{"formula": "monoclinic MgO₇Si₂Zr", "sg": "C2, monoclinic", "case": "V_Si⁰, simulation box of 33 atoms", "xc": "DFT-r2SCAN", "net spin moment of the cell [μB]": 4, "largest spin moment on one atom [μB]": 0.749}
{"formula": "Sr2SnO4", "sg": "P42/ncm", "case": "Ru substituting for Sr, 1 in 8", "xc": "DFT-r2SCAN", "net spin moment of the cell [μB]": 3.995, "largest spin moment on one atom [μB]": 3.161}
{"formula": "tetragonal hafnium zirconium titanium oxide Hf₂ZrTiO₈", "sg": "P4̄2m, tetragonal", "case": "V_Hf⁰, simulation box of 24 atoms", "xc": "DFT-r2SCAN", "net spin moment of the cell [μB]": 4, "largest spin moment on one atom [μB]": 0.537}
{"formula": "Fr2AgSbCl6", "sg": "Fm-3m", "case": "neutral H interstitial, 30-atom cell", "xc": "DFT-PBEsol", "net spin moment of the cell [μB]": 1}
{"formula": "orthorhombic N₂SiZn", "case": "Nb_Si, site fraction 1/8", "xc": "DFT-PBEsol", "net spin moment of the cell [μB]": 0.996, "largest spin moment on one atom [μB]": 0.440}
{"formula": "MgCdHgS3", "sg": "P3m1", "case": "Al substituting for Hg (site 2 of 2), 1 in 6", "xc": "DFT-r2SCAN", "remark": "doubtful: the moment doesn't fit the electron count, so bands are partly filled on this k-mesh", "net spin moment of the cell [μB]": 0.556, "largest spin moment on one atom [μB]": 0.059}
{"formula": "AlGeTe₃", "case": "V_Al⁰ in a sheet, simulation box of 40 atoms", "xc": "DFT-r2SCAN", "remark": "doubtful", "net spin moment of the cell [μB]": 3}
{"formula": "monoclinic cadmium zinc oxide CdZn₃O₄", "sg": "P2₁, monoclinic", "case": "V_Cd⁰, simulation box of 32 atoms", "xc": "r2SCAN+rVV10", "remark": "doubtful: the moment doesn't fit the electron count, so bands are partly filled on this k-mesh", "net spin moment of the cell [μB]": 1.899, "largest spin moment on one atom [μB]": 0.370}